Simulation summary

Fe2Pt7 (Fmmm, #69); DFT (r2SCAN); unit cell volume 531.7 Å³; number of atoms in the cell 36
Br2Cl2Cu2Zn (Fmm2, #42); r2SCAN+D4; volume of the conventional unit cell (28 atoms) 643.7 Å³
CSi5 (Imm2, #44); DFT (PBEsol); volume of the unit cell 194.5 Å³; number of atoms in the cell 12
CoIrSi2V2 (P-4m2, #115); hybrid DFT (HSE06); volume of the unit cell (Z = 2) 169.0 Å³
Cl8HfZr (P2, #3); PET-OMat-S+D3(BJ) (machine-learned potential); unit cell volume 275.1 Å³; number of formula units Z 1; volume per atom 27.51 Å³
InMnP (P4/nmm, #129); hybrid DFT (HSE06); unit cell volume (6 atoms) 91.00 Å³; volume per atom 15.17 Å³
PtSiSr (P2_13, #198); PET-MAD-S 1.6 (machine-learned potential); unit cell volume 276.6 Å³; number of formula units Z 4
cubic Na3Sb (Fm-3m, #225); r2SCAN+rVV10; cell volume V 409.6 Å³; number of atoms in the cell 16; volume per atom 25.60 Å³
ordered PbZnSe0.5Te1.5 (P-4m2, #115); hybrid DFT (HSE06); unit-cell volume (8 atoms) 280.1 Å³; volume per atom 35.01 Å³
Cu7Al (I4/mmm); EAM (force field); volume of the unit cell 199.3 Å³; number of atoms in the cell 16
Cd4SSeTe2 (P-42m, #111); DFT (PBEsol); unit cell volume 241.5 Å³; number of formula units Z 1
InSnY (Cmcm, #63); DFT (r2SCAN); cell volume 315.6 Å³; number of atoms in the cell 12